| Compound | Space group | Functional | Remark | Result |
|---|---|---|---|---|
| rhombohedral Al4C3 | R-3m | DFT-LDA | - | unit cell volume (hexagonal axes) 232.1 Å³; number of atoms in the cell 21 |
| Zr3Bi | P63/mmc | MS1 | - | volume of the conventional unit cell 182.5 Å³; number of formula units Z 2 |
| Au₄SnSb | No. 146 | PET-MAD-S 1.6 (machine-learned potential) | - | cell volume V (hexagonal axes) 370.6 Å³; number of formula units Z 3 |
| Hf₂ZrVO₈ | No. 65 | MACE-MPA-0 (machine-learned potential) | - | conventional cell volume 296.3 Å³; number of atoms in the cell 24; volume per atom 12.35 Å³ |
| Ag₂ZnSc₂S₅ | No. 8 | PET-MAD-S 1.6 (machine-learned potential) | - | volume of the unit cell 464.2 Å³; number of formula units Z 2 |
| InGa₄Sb₅ | No. 8 | DFT (PBEsol) | - | cell volume V 596.7 Å³; number of formula units Z 2 |
| PtNiCu₂Al₆ | No. 156 | r2SCAN meta-GGA | - | unit cell volume (Z = 1) 146.9 Å³; volume per atom 14.70 Å³ |
| SrHgPb | P3m1 | r2SCAN meta-GGA | - | volume of the conventional unit cell (Z = 3) 282.6 Å³ |
| Sc₃Ni₆In₂ | No. 229 | r2SCAN meta-GGA | - | unit cell volume (44 atoms) 685.5 Å³ |
| Er₂FeOs₃ | No. 194 | r2SCAN meta-GGA | - | unit cell volume 206.9 Å³; number of formula units Z 2; volume per atom 17.24 Å³ |
| tellurium (Te) | No. 58 | r²SCAN+rVV10 | - | volume of the unit cell (4 atoms) 132.5 Å³ |
| BaMgZnGa₂ | No. 22 | HISS | - | volume of the conventional unit cell (Z = 4) 479.3 Å³; volume per atom 23.97 Å³ |
| FrCsAgScCl6 | F-43m | r2SCAN meta-GGA | - | unit cell volume 1158 Å³; number of formula units Z 4 |
| Mn₄O₅(OH)₃ | No. 1 | r²SCAN+U | - | unit cell volume (15 atoms) 135.4 Å³; volume per atom 9.030 Å³ |
| manganese(II) metasilicate clinopyroxene | - | PBEsol, at 300 K with vibrations, on the crystal relaxed again in that | - | cell volume V 469.6 Å³; number of formula units Z 8 |
| KBa | P-3m1 | r2SCAN meta-GGA | - | volume of the unit cell 286.8 Å³; number of formula units Z 2 |
| MnCu₂ | No. 63 | MACE-MPA-0 (machine-learned potential) | - | unit-cell volume (12 atoms) 153.9 Å³ |
| cubic potassium trifluoromanganate | - | MACE-MPA-0 (machine-learned potential) | not the ground state | unit-cell volume (5 atoms) 78.21 Å³ |
| MnAl₂Ge | No. 63 | r2SCAN meta-GGA | - | volume of the conventional unit cell 238.4 Å³; number of atoms in the cell 16 |
| BaCaNI | No. 25 | DFT (PBEsol) | - | volume of the unit cell 129.8 Å³; number of atoms in the cell 4 |
| CuPt | No. 51 | HSE06 hybrid DFT | - | conventional cell volume (4 atoms) 54.40 Å³ |
| KLaTi₂O₆ | No. 25 | DFT (PBE) | - | cell volume (10 atoms) 123.5 Å³ |
| HgCd3O4 | Pmn21 | r2SCAN meta-GGA | - | cell volume V 265.1 Å³; number of atoms in the cell 16 |
| SnGeSi₄N₈ | No. 6 | PBEsol+D3 | - | cell volume V 163.8 Å³; number of atoms in the cell 14 |